Simulation summary

According to DFT-r2SCAN, a neutral As monovacancy in LaFe2AsN [Cmcm] (arsenic chemical potential at its upper limit) has a ΔEf of 3.11 eV.
According to DFT-r2SCAN, HfMoNb2Ge2 [I4mm] has a frequency of the lowest Γ-point optical mode (negative values denote imaginary frequencies) of 76.57 cm^-1.
According to DFT-r2SCAN, Ag3Zn2Ga3 [P-1] has a bulk modulus K of 69 GPa.
At the DFT-PBEsol level, ullmannite-type IrBiSe shows an average volume per atom of 20.8 Å³ per atom.
According to r2SCAN+rVV10, La3MgN [Cmmm] has a bulk modulus K of 51 GPa.
According to DFT-r2SCAN, Pd4P [I41/a] has a Pd-4d N(EF) per eV per Pd atom of 0.29 and a P-3p N(EF) per eV per P atom of 0.38.
According to PET-OMat-S (machine-learned potential), In4AlP5 [I-4m2] has a frequency of the lowest Γ-point optical mode (negative values denote imaginary frequencies) of 54.65 cm^-1.
According to DFT-r2SCAN, Sr3Zn3In2 [Cmcm] has a σ_abs/V for a small spherical nanoparticle in water at λ = 400–700 nm of 22 μm²/μm³ and a σ_abs/V for a small spherical nanoparticle in water at λ = 700–1350 nm of 6.1 μm²/μm³.